{"formula": "CaAl2Se2S2", "sg": "Cccm", "case": "at 600 K", "xc": "r²SCAN", "a-axis phonon thermal conductivity κph [W/m·K]": 1.8, "κ_lat (b axis) [W/m·K]": 0.74, "LTC along the c-axis [W/m·K]": 0.60}
{"formula": "CeCr(AsO4)2", "sg": "P-3", "xc": "r2SCAN+U", "occupation n_5d per Ce atom": 1.0, "occupied Ce 5d band center relative to the valence band maximum [eV]": -3.89, "occupation n_4f per Ce atom": 1.2, "occupied Ce 4f band center relative to the valence band maximum [eV]": -0.13, "occupation n_3d per Cr atom": 4.0, "occupied Cr 3d band center relative to the valence band maximum [eV]": -2.78}
{"formula": "SrZrO3", "sg": "P4/mbm", "xc": "r²SCAN", "electronic dielectric constant": 4.24, "ε0 − ε∞": 114, "refractive index n": 2.06, "optical anisotropy Δn": 0.014, "reflectivity below the band gap": 0.120, "electronic dipole polarizability [Å³ per formula unit]": 8.65}
{"formula": "amorphous Y2O3", "case": "C_O", "xc": "HSE", "remark": "this method failed its lab check; a learned potential made the glass", "σ[ε(+2/+1)] over sites, level referenced to the VBM [eV]": 0.34, "σ[ε(+1/0)] over sites, level referenced to the VBM [eV]": 0.42, "σ[ε(0/-1)] over sites, level referenced to the VBM [eV]": 0.22, "σ[ε(-1/-2)] over sites, level referenced to the VBM [eV]": 0.21, "σ[ε(+2/0)] over sites, level referenced to the VBM [eV]": 0.33, "σ[ε(+1/-1)] over sites, level referenced to the VBM [eV]": 0.18}
{"formula": "Ga3Al2P3S3", "sg": "#25", "xc": "r2SCAN with HSE06 band edges", "p-type limit of EF − EV [eV]": 0.46, "n-type pinning energy below the conduction band minimum [eV]": 0.06}
{"formula": "C8H6N4OS", "sg": "#2", "xc": "r2SCAN+rVV10", "occupation n_2p per N atom": 3.5, "occupied N 2p band center relative to the valence band maximum [eV]": -4.05, "occupation n_3p per S atom": 2.7, "occupied S 3p band center relative to the valence band maximum [eV]": -4.99}
{"formula": "VB3", "sg": "R-3m", "case": "(11-20) surface, 5.8 Å film", "xc": "PET-MAD-S 1.6 (machine-learned potential)", "surface energy [J/m^2]": 3.1}
{"formula": "PdCuAsO", "sg": "P4/nmm", "xc": "HSE", "lowest zone-center optical phonon frequency (negative if imaginary) [cm^-1]": 15.92}
{"formula": "In6ZnGeN8", "sg": "P-42m", "case": "on the lattice of Sc6ZnGeN8", "xc": "r²SCAN", "theoretical smallest valence-to-conduction band gap at the same k-point [eV]": 0.163}
{"formula": "La6RhZn2", "sg": "#189", "xc": "r²SCAN", "saturation magnetic polarisation Js [T]": 0.015, "spin polarisation at the Fermi level [%]": -14}
{"formula": "C20H22N2O10", "sg": "#2", "xc": "r2SCAN+rVV10", "Pugh's ratio B/G": 2.27, "compressional wave velocity [km s⁻¹]": 4.13, "transverse sound velocity [km s⁻¹]": 2.18, "mean sound velocity vm [km s⁻¹]": 2.43, "Debye temperature TD [K]": 355, "minimum lattice thermal conductivity κ_min [W/m·K]": 1.1}
{"formula": "LaAg6Ga2", "sg": "#123", "xc": "r²SCAN", "hyperbolic bandwidth [eV]": 0.00, "avg. Im ε_inter for λ from 800 to 2500 nm": 48}
{"formula": "La3NiC4", "sg": "#12", "xc": "r²SCAN", "elastic stiffness C46 [GPa]": 10.5}
{"formula": "zinc-blende InAs", "sg": "F-43m", "case": "Hf substituting for In, 1 in 27", "xc": "vdW-DF3-opt1", "theoretical HOMO-LUMO gap [eV]": 0.000}
{"formula": "FeIn2SiSe6", "sg": "#5", "xc": "r2SCAN+rVV10", "magnetization M [μB/atom]": 0.0}
{"formula": "RhIn6Sb2", "sg": "#189", "xc": "r2SCAN+rVV10", "electric field gradient Vzz at Rh [×10²¹ V/m²]": 3.86, "asymmetry parameter of the electric field gradient at Rh": 0.00, "electric field gradient Vzz at Sb [×10²¹ V/m²]": -7.55, "asymmetry parameter of the electric field gradient at Sb": 0.00, "unsigned quadrupole coupling constant (QCC) of Sb [MHz]": 99.1, "maximum antimony nuclear quadrupole resonance (NQR) frequency [MHz]": 29.7}